compound & symmetry & method & result \\
\hline
potassium vanadium trifluoride & C222$_{1}$ & r2SCAN+U & magnetic moment per formula unit 0.00 μB \\
NbV$_{3}$Pd$_{12}$ & P4/mmm & DFT (r2SCAN) & total spin moment 0.00 μB per formula unit \\